Calculations on UInNa2Br8 (P2/m) with r2SCAN+U yield an energy above hull of 49 meV/atom and a density of 4.39 g/cm³.
With r2SCAN, we obtain for CdTlNaF6 (P42nm) an energy above hull of 25 meV/atom, a cohesive energy of 3.45 eV/atom, a density of 5.51 g/cm³ and a formation energy with spin-orbit coupling of -2.376 eV/atom.